Simulation summary

Task: estimate the r²SCAN result for Tl2CuF8 (C2/m).
Answer: net moment per formula unit 0.00 μB

Q: What does r²SCAN give for MoRhP (P-62m)?
A: The magnetic moment is 0.00 μB per formula unit.

Q: What does r²SCAN give for Cs4MgCl6 (R-3c)?
A: The total magnetization is 0.00 μB per formula unit.

Task: estimate the PBEsol result for Cs2UI5Br (I4mm) (remark: another spin order may be lower).
Answer: net moment 2.00 μB/formula unit

Q: What does r²SCAN give for CsK2Ag3Sb2 (R-3m)?
A: The magnetic moment is 0.00 μB per formula unit.

Task: estimate the r²SCAN result for Co2AuCu2In (P3m1) (remark: another spin order may be lower).
Answer: magnetic moment 2.93 μB/formula unit

Task: estimate the mTASK result for MnB2 (P6/mmm).
Answer: total spin moment 0.00 μB per formula unit

Task: estimate the LDA result for Cs2RuBr2Cl4 (I4/mmm) (remark: other calculations of this phase find no net moment).
Answer: magnetic moment per formula unit 2.00 μB